Q: What does DFT-r2SCAN give for hexagonal Mg7Bi (#187)?
A: The occupation n_6s per Bi atom is 1.9, the centroid of the occupied Bi 6s PDOS (EF = 0) is -11.48 eV, the occupation n_6p per Bi atom is 4.6 and the centroid of the occupied Bi 6p PDOS (EF = 0) is -3.37 eV.

Q: What does r2SCAN+rVV10 give for hexagonal Re (0001) on top of β-PbF2 (111)?
A: The shortest nearest-neighbor distance across the interface is 2.27 Å and the interfacial dipole is 1.05 eV.

Task: estimate the r2SCAN+rVV10 result for rhombohedral CaLaPS (#160).
Answer: magnitude of the S quadrupole coupling constant 1.76 MHz and highest pure quadrupole resonance frequency of sulfur 0.882 MHz

Task: estimate the r2SCAN + spin-orbit coupling result for triclinic C2H12FeN10O6 (#2).
Answer: magnetocrystalline anisotropy energy per unit volume 0.19 MJ/m³, magnetocrystalline anisotropy energy 0.33 meV per magnetic atom and net spin magnetization 0.17 T